Computed values

Task: estimate the r2SCAN result for Ba7Rh2Ag2 in P-1.
Answer: stiffness coefficient c24 1.8 GPa, stiffness coefficient c25 -1.6 GPa, stiffness coefficient c26 0.1 GPa, stiffness coefficient c34 -0.8 GPa, stiffness coefficient c35 1.3 GPa and stiffness coefficient c36 1.4 GPa